YRhGa5 (space group P4/mmm) was studied in r²SCAN, where its colour CIELAB (L*) equals 81, its colour CIELAB (a*) equals 0.00, its colour CIELAB (b*) equals 2 and its colour CIELAB (C*) equals 2.

Within HSE06+D3, KH2PO3S (space group Cm) is found to have a calculated band gap of 6.16 eV.